Al2SeSi in No. 122 was studied in HSE06 with spin-orbit coupling where it matters, averaged at 300 K, over all directions, where its mean hole mass in HSE06 equals 0.61 mₑ.
Within HSE06 with spin-orbit coupling where it matters, averaged at 300 K, over all directions, BaCa2Pb4S7 in No. 12 (carriers: holes) is found to have a mean hole mass in HSE06 of 0.56 mₑ.